r²SCAN predicts that Ni<sub>3</sub>VTe<sub>2</sub>S<sub>2</sub> (Cmm2) has a tellurium 5p occupation number per atom of 4.3, an occupied Te 5p band centre relative to E<sub>F</sub> of -3.46 eV, a sulfur 3p occupation number per atom of 4.6 and an occupied S 3p band centre relative to E<sub>F</sub> of -4.61 eV.
r²SCAN gives La<sub>2</sub>MgPt<sub>3</sub>Ge<sub>4</sub> (P-4m2) a germanium 4s occupation number per atom of 1.4, an occupied Ge 4s band centre relative to E<sub>F</sub> of -8.91 eV, a germanium 4p occupation number per atom of 3.0 and an occupied Ge 4p band centre relative to E<sub>F</sub> of -3.28 eV.
r²SCAN gives SmMoO<sub>4</sub>F (P2<sub>1</sub>/c) a fluorine 2p occupation number per atom of 5.6 and a centre of gravity of the occupied F 2p states with respect to the top of the valence band of -2.17 eV.
r²SCAN predicts that YNiRu<sub>2</sub>B (P4/mmm) has a boron 2p occupation number per atom of 2.5 and an occupied B 2p band centre relative to E<sub>F</sub> of -4.06 eV.
r²SCAN predicts that Ca<sub>2</sub>Ir<sub>2</sub>AlSn<sub>3</sub> (Cm) has an iridium 5d occupation number per atom of 8.3, an occupied Ir 5d band centre relative to E<sub>F</sub> of -2.65 eV, an aluminum 3p occupation number per atom of 2.3, an occupied Al 3p band centre relative to E<sub>F</sub> of -3.13 eV, a tin 5s occupation number per atom of 1.5 and an occupied Sn 5s band centre relative to E<sub>F</sub> of -7.71 eV.
r2SCAN+rVV10 gives RbKAs<sub>3</sub> (Fmmm) an arsenic 4p occupation number per atom of 3.7 and a centre of gravity of the occupied As 4p states with respect to the top of the valence band of -3.01 eV.
r2SCAN+U gives Cu<sub>2</sub>FeV<sub>3</sub>(PO<sub>4</sub>)<sub>6</sub> (P1) a copper 3d occupation number per atom of 9.4, an occupied Cu 3d band centre relative to E<sub>F</sub> of -1.76 eV, an iron 3d occupation number per atom of 5.6, an occupied Fe 3d band centre relative to E<sub>F</sub> of -7.23 eV, a vanadium 3d occupation number per atom of 2.9 and an occupied V 3d band centre relative to E<sub>F</sub> of -4.45 eV.
r²SCAN gives LaNi<sub>5</sub>Si<sub>3</sub> (Cmcm) a lanthanum 5d occupation number per atom of 2.3, an occupied La 5d band centre relative to E<sub>F</sub> of -2.89 eV, a lanthanum 4f occupation number per atom of 0.2, an occupied La 4f band centre relative to E<sub>F</sub> of -1.99 eV, a nickel 3d occupation number per atom of 8.9 and an occupied Ni 3d band centre relative to E<sub>F</sub> of -2.36 eV.